Simulation summary

| Formula | Space group | Theory | Remark | Drop in electron drift velocity from its peak to its value at twice the peak field [%] | Electron v$_{d}$,max [10⁷ cm/s] | Applied field needed to bring electrons to 90% of their highest drift velocity [kV/cm] | Electron mobility parallel to the electric field (Monte Carlo) [cm²/Vs] | Electron ⟨E⟩ at 100 kV/cm [eV] | Average electron velocity over the first 50 nm at 100 kV/cm [10⁷ cm/s] |
|---|---|---|---|---|---|---|---|---|---|
| monoclinic RuAsTe | P2$_{1}$/c | ensemble Monte Carlo (on r²SCAN's valleys corrected by HSE06) | - | 13 | 0.62 | 46 | 190 | 0.136 | 0.67 |
| orthorhombic SiSe | Cmc2$_{1}$ | ensemble Monte Carlo (on r²SCAN's valleys corrected by HSE06) | with imaginary phonons left out | 12 | 0.79 | 83 | 130 | 0.129 | 0.80 |